Calculated properties

Calculations on half-Heusler NbIrGe with WC yield an electron effective mass of 0.22 m₀.
Calculations on CaCuGe3 (P2/m) with r2SCAN meta-GGA yield a colour parameter L* of 79, a color coordinate a* of -2, a yellowness (b*) of 1 and a colour coordinate C* (CIELAB) of 2.
Calculations on CaGeTe2 (Pm) with r²SCAN+rVV10 yield a volumetric mass density of 5.01 g cm⁻³, a decomposition energy (negative if stable) of 47 meV/atom and a crystal binding energy relative to isolated atoms of 3.77 eV atom⁻¹.
Calculations on BaHfN2(001) on top of InSb(100) with r²SCAN+rVV10 yield a separation work of 1.09 J/m2, a shortest nearest-neighbour distance across the interface of 2.09 Å and an interfacial dipole of -2.82 eV.
Calculations on Sb on Sn's site in BaCu2SnS4 (P3121) (in the growth that favours it most) with r²SCAN with HSE06 band edges yield a formation energy in the +1 charge state with the Fermi level at the valence band maximum of -0.04 eV, a formation energy in the 0 charge state with the Fermi level at the valence band maximum of 0.84 eV and a formation energy in the -1 charge state with the Fermi level at the valence band maximum of 1.83 eV.
With r2SCAN meta-GGA, we obtain for Ba6Co25S27 (P-1) a pressure coefficient of the band gap dE_g/dP of -8.2 meV/GPa, a calculated band gap volume deformation potential of 0.41 eV, a calculated slope of the minimum direct gap vs. ln(V/V_0) of -0.11 eV, a d ln μ/d ln V of the magnetic moment μ of 1.00 and a bulk modulus −V(∂P/∂V) of 49.5 GPa.
With vdW-DF-C09, we obtain for Pb4Ge7C5 (Pm) (at 5 GPa) a density of states within about 0.4 eV of the Fermi energy of 0.277 states/eV per atom.
Calculations on the Ni(111)/Ti-terminated PbTiO3(100) (tetragonal perovskite structure) interface with r²SCAN+rVV10 with HSE06 band edges yield a Schottky barrier to the conduction band of 0.955 eV.
Calculations on Mo5Pt4 (I4/mmm) with r2SCAN meta-GGA yield an elastic modulus c11 of 441 GPa, an elastic modulus c12 of 136 GPa, an elastic modulus c13 of 244 GPa, an elastic modulus c33 of 374 GPa, an elastic modulus c44 of 172 GPa and an elastic modulus c66 of 63.9 GPa.
With r²SCAN with hybrid band edges, we obtain for amorphous Mg0.6Be0.4O1 on GaN (remark: a learned potential made the glass) a VBO (barrier for holes from GaN into Mg0.6Be0.4O1) of 1.748 eV.
Calculations on Mg substituting for Zn (site 1 of 3) in CaZn11 (I41/amd) (1 in 22) with r2SCAN meta-GGA yield an energy of substitution of -0.3 eV.
With r²SCAN with HSE06 band edges, we obtain for O vacancy in Y(SeO3)F (P21/m) (site 2e at 0.08 0.25 0.48, in the growth that favours it most) (remark: further charges may be stable) a formation energy in the +2 charge state with the Fermi level at the valence band maximum of -1.80 eV, a formation energy in the +1 charge state with the Fermi level at the valence band maximum of -0.46 eV and a formation energy in the 0 charge state with the Fermi level at the valence band maximum of 1.61 eV.
Calculations on NaZnMoO4(OH) (Pnma) with r²SCAN shifted to the HSE06 gap yield a RI at 589 nm (along a) of 1.91, a refractive index for 589 nm light polarised parallel to the b-axis of 1.90 and a RI at 589 nm (along c) of 1.94.
Calculations on Re2OsAl2 (I4/mmm) with r2SCAN meta-GGA yield an elastic shear modulus of 137 GPa and a Young modulus of 350 GPa.
With HSE06 hybrid DFT, we obtain for a fluorine substitutional on sulfur in ordered Cd0.2Zn0.8Se0.8S0.2 (Imm2) a transition level (+/−) above E_v of 1.89 eV and a transition level (+/−) below E_c of 0.41 eV.
Calculations on a cadmium antisite on the tin site in chalcopyrite cadmium tin diarsenide with r²SCAN+rVV10 with HSE06 band edges (remark: further charges may be stable) yield a number of singly occupied orbitals in the -1 charge state of 1 and a number of singly occupied orbitals in the -2 charge state of 0.00.